First-principles data

Task: estimate the r²SCAN+U result for VO2 in P1.
Answer: mean Bader charge (V) 2.21 e and mean Bader charge (O) -1.11 e